| Formula | Space group | Theory | Volumetric mass density [g/cm3] | Atomization energy per atom [eV/atom] |
|---|---|---|---|---|
| tetragonal TaAcBa2O6 | I4/m, tetragonal | DFT (r2SCAN) | 7.71 | 6.58 |
| RbF3 | Pnnm | r²SCAN+rVV10 | 3.19 | 2.46 |